{"compound": "rhombohedral GeTe", "method": "DFT-PBEsol", "Grüneisen constant γ at 300 K": 1.304, "isobaric heat capacity at 300 K [J/(mol K)]": 49.56, "third-law entropy at 298.15 K [J/(mol K)]": 88.32, "measured": "heat capacity 49.8 J/(mol K) (298 K), standard entropy 89.2 J/(mol K) (298 K)"}